DFT results

1. orthorhombic BiBa7Se5 (Cmcm): r2SCAN+rVV10 nearest-neighbour Ba–Se distance 3.23 Å, nearest-neighbour Ba–Bi distance 3.52 Å